At the r2SCAN+rVV10 level, triclinic C$_{20}$H$_{18}$N$_{4}$O$_{12}$S$_{2}$ (P$\bar{1}$) shows an electron effective mass m* of 4.40 mₑ. At the r2SCAN+rVV10 level, double perovskite barium nickel tungstate shows a formation enthalpy of -2.69 eV/atom. According to r2SCAN+rVV10 shifted to the HSE06 gap, monoclinic Tl$_{3}$PmBi$_{2}$S$_{6}$ (C2/m) (remark: 4f levels left out) has a theoretical absorption onset relative to the band gap of 0.57 eV, a direct-transition absorption onset at α = 10 × 10⁴ cm⁻¹ of 2.49 eV, an optical absorption coefficient for vertical transitions at a wavelength of 589 nm of 0.82 per μm and a theoretical maximum power conversion efficiency of a 0.5 μm thick solar cell from direct absorption of 14.6 %. At the r2SCAN+rVV10 level, rhombohedral ordered Mg$_{0.2}$Cd$_{0.8}$Se (R3m) shows an upper limit of the phonon spectrum of 318 cm⁻¹, a zone-center wavenumber ν$_{LO}$ of the highest longitudinal mode of 318 cm⁻¹, a first moment of the normalized phonon density of states of 137 cm⁻¹, a Debye temperature from the first moment of the phonon density of states of 263 K, a width of the largest phonon bandgap of 53 cm⁻¹ and a zero-point vibrational energy of 25.5 meV per atom. At the r2SCAN+D4 level, trigonal BeZn$_{2}$Te$_{3}$ (P3m1) (at 1 GPa) shows a volume per atom of 25.8 Å³/atom. According to MACE-MPA-0 (machine-learned potential), AuCuAl (P3m1) (remark: without LO-TO splitting) has a highest phonon wavenumber at q = 0 (without LO–TO splitting) of 257 cm⁻¹. According to r2SCAN, matlockite-type europium oxide chloride has an interband contribution to ε$_{2}$ at 0.5 eV of 4.7, an interband contribution to ε$_{2}$ at 0.75 eV of 3.1, an interband contribution to ε$_{2}$ at 1 eV of 2.0, an interband contribution to ε$_{2}$ at 1.25 eV of 1.1, an interband contribution to ε$_{2}$ at 1.5 eV of 1.2 and an interband contribution to ε$_{2}$ at 2 eV of 1.3. At the r2SCAN+U+rVV10 level, Tl2MoI4Cl2 (P-1) shows a band center ε_5p − E$_{VBM}$ of occupied I states of -1.72 eV, a number of electrons in occupied 3p states per Cl atom of 5.4 and a band center ε_3p − E$_{VBM}$ of occupied Cl states of -2.56 eV. At the r2SCAN level, orthorhombic ZnTeO$_{4}$ (Cmmm) shows a decomposition energy (negative if stable) of 26 meV per atom. According to PBEsol+SOC, monoclinic Pd$_{4}$Co$_{3}$Sn$_{2}$ (C2/m) has a near-Fermi-level density of states (DOS, window half-width ≈ 0.2 eV) of 1.068 states/eV per atom, a maximum site-projected spin moment of 1.589 μ_B and a largest magnitude of the atomic orbital moment μ$_{L}$ of 0.156 μ_B. According to r2SCAN+U, Ra2UF8 (radium uranium fluoride) (C2/m) has an energy above the convex hull of 0.0 meV per atom and a density of 7.64 g/cm3. At the r2SCAN level, trigonal Pb$_{3}$Ga$_{3}$SbSi$_{2}$O$_{14}$ (P321) shows an energy above the convex hull of 0.0 meV per atom, an energy of cohesion of 5.08 eV/atom, a density of 6.63 g/cm3 and an energy of formation including the spin-orbit interaction of -2.050 eV/atom. According to r2SCAN, orthorhombic Cs$_{2}$RbHgF$_{5}$ (Immm) has an energy above the convex hull of 49 meV per atom, an energy of cohesion of 3.24 eV/atom, a density of 5.22 g/cm3 and an energy of formation including the spin-orbit interaction of -2.457 eV/atom. According to r2SCAN, β-zinc orthoarsenite (at 600 K) has an a-axis lattice thermal conductivity of 0.89 W/m-K, a κ$_{ph}$ ∥ b of 1.3 W/m-K and a lattice thermal conductivity along [001] of 0.84 W/m-K. At the r2SCAN level, La6ZnGe2S14 (P3) (remark: signs depend on the cell's orientation) shows a piezoelectric tensor component e$_{11}$ of 0.10 C/m², a piezoelectric tensor component e$_{14}$ of 0.01 C/m², a piezoelectric tensor component e$_{15}$ of 0.14 C/m², a piezoelectric tensor component e$_{22}$ of 0.10 C/m², a piezoelectric tensor component e$_{31}$ of 0.29 C/m² and a piezoelectric tensor component e$_{33}$ of -0.95 C/m². According to rMS-RPBEl, tetragonal P$_{2}$O$_{2}$Te (I4/mmm) has a volume per atom of 14.1 Å³/atom. At the r2SCAN level, hexagonal V$_{2}$Cr$_{3}$Ge (P6$_{3}$/mmc) shows a nearest-neighbour Cr–Cr distance of 2.23 Å, a Cr–Ge nearest-neighbor distance of 2.44 Å and a V–Ge nearest-neighbor distance of 2.76 Å. According to r2SCAN, trigonal SnGeSiO$_{6}$ (P312) has a rigidity modulus of 144 GPa, a Young's modulus E of 362 GPa, a ν of 0.26, a density of 6.06 g/cm3, a bulk modulus B of 245 GPa and an A^U of 0.15. At the r2SCAN level, orthorhombic AlO(OH) (aluminium oxide hydroxide) (Pmn2$_{1}$) shows a root-mean-square displacement of Al along one axis at 298 K of 0.055 Å, a root-mean-square displacement of O along one axis at 298 K of 0.060 Å and a root-mean-square displacement of H along one axis at 298 K of 0.117 Å. According to r2SCAN, Nb3VMn2 (P4/mmm) has a ρλ along the worst axis of 14.2 ×10⁻¹⁶ Ω m². According to r2SCAN, Sc2Ir5Sb (Pbam) has a real part of the relative permittivity at 633 nm of 18 and an ε$_{2}$ at 633 nm of 32. According to r2SCAN, orthorhombic Ru$_{3}$Ge$_{2}$ (Pnma) has a net magnetic moment μ of 0.00 μ_B/atom. At the r2SCAN+rVV10 level, melt-quenched amorphous aluminum germanium boron oxide (Ge/(Al+Ge+B) = 0.35, B/(Al+Ge+B) = 0.07) (remark: a learned potential made the glass) shows a density of 3.637 g/cm3, an elastic modulus of 110.239 GPa, a ⟨CN_cation⟩ of 4.482, an average distance between bonded atoms of 1.783 Å and a ΔE$_{f}$ of -2.572 eV/atom. According to r2SCAN, tetragonal Y$_{2}$Au$_{4}$InAl$_{3}$ (P$\bar{4}$m2) has an interband contribution to ε$_{2}$ at 3 eV of 10 and an interband contribution to ε$_{2}$ at 5 eV of 6.5.